1. Cu3Ga in Fm-3m: DFT (PBEsol) formation energy -0.10 eV/atom
2. C18H15Cl3PSb in P-1: r2SCAN+rVV10 formation energy -0.10 eV/atom
3. Fr2S3 in Cmc21: r2SCAN+rVV10 formation energy -0.96 eV/atom
4. Bi2CoRhO6 in P21/c: r2SCAN+U formation energy -1.23 eV/atom
5. MnCrTi(PO4)3 in R3c: r2SCAN+U formation energy -2.63 eV/atom
6. EuHfO3 in Imma: r2SCAN meta-GGA formation energy -3.61 eV/atom
7. ScI3 in R-3: r2SCAN+rVV10 formation energy -1.44 eV/atom [measured: formation enthalpy = -531.7 kJ/mol (298 K)]
8. PuSi2 in P6/mmm: r2SCAN meta-GGA formation energy -0.61 eV/atom
9. Ti6CuTe2 in P-62m: SCAN formation energy -0.44 eV/atom
10. GdBrCl2 in C2/m: r2SCAN+rVV10 formation energy -2.45 eV/atom
11. Mn4B3 in Pnma: r2SCAN meta-GGA formation energy -0.32 eV/atom
12. Sr3MnSi2O8 in P-3m1: r2SCAN+U formation energy -3.16 eV/atom